Calculated properties

compound	space group	functional	remark	undoped Seebeck coefficient at 300 K [μV/K]	undoped Seebeck coefficient at 600 K [μV/K]	undoped Seebeck coefficient at 900 K [μV/K]
SbSr₂	I4/mmm	r²SCAN + spin-orbit coupling	The undoped crystal's own electrons and holes change the coefficient by 10 μV/K or more up to 10²⁰ per cm³ at 300 K, up to 10²¹ at 600 K and up to 10²¹ at 900 K, and the second set's often at heavier doping and lower temperature too. Those values, of which some even have their sign reversed, hang on the overlap, and on giving electrons and holes the same relaxation time. r2SCAN can close a real gap	3	-1	-12